Calculated properties

Crystal	Symmetry	Theory	Remark	Result
orthorhombic Sr2BN2F	Pnma	r2SCAN	-	volume of the unit cell (Z = 4) 393.1 Å³
orthorhombic Zr2TaSi2	Cmmm	r2SCAN	-	volume of the unit cell (Z = 4) 350.0 Å³; volume per atom 17.50 Å³
rhombohedral BaGa2HfO6	R-3	MACE-MPA-0+D3(BJ) (machine-learned potential)	-	volume of the unit cell (hexagonal axes, 30 atoms) 458.7 Å³
Cd2Zn3O5	R3m	CHGNet 0.3.0+D3(BJ) (machine-learned potential)	-	volume of the unit cell (hexagonal axes) 415.6 Å³; number of atoms in the cell 30
tetragonal AgAl3As2Se2	P-4m2	N12-SX	-	volume of the unit cell (Z = 1) 190.0 Å³
Ta3Pt	Pm-3n	r2SCAN	-	volume of the unit cell 137.7 Å³; number of formula units Z 2; volume per atom 17.21 Å³
Tl3PS4	Pnma	BLYP	it relaxed far from the starting structure	volume of the unit cell (32 atoms) 1105 Å³
orthorhombic CsPtNpO6	Imma	r2SCAN	-	volume of the unit cell (36 atoms) 591.1 Å³
rhombohedral KBiMgIrO6	R3	HSE06	-	volume of the unit cell (hexagonal axes, 30 atoms) 381.0 Å³
Mg2SeTe	R-3m	PET-OMat-S (machine-learned potential)	-	volume of the unit cell (hexagonal axes) 285.0 Å³; number of formula units Z 3
cubic Zr2ReRh	Fm-3m	r2SCAN	-	volume of the unit cell 282.9 Å³; number of formula units Z 4
rhombohedral K3CdIn3Br8	R-3m	r2SCAN+rVV10	-	volume of the unit cell (hexagonal axes) 1652 Å³; number of atoms in the cell 45
trigonal TaNb2Ru9	P-3m1	MACE-MPA-0 (machine-learned potential)	-	volume of the unit cell 180.8 Å³; number of formula units Z 1; volume per atom 15.07 Å³
tetragonal YPd2Ag4	I4/mmm	r2SCAN	-	volume of the unit cell (14 atoms) 256.0 Å³
fluorite-type SnO2	-	SCAN+rVV10	-	volume of the unit cell (Z = 4) 129.9 Å³
Sn5S2Se2Te	R3m	r2SCAN	-	volume of the unit cell (hexagonal axes) 828.7 Å³; number of atoms in the cell 30; volume per atom 27.62 Å³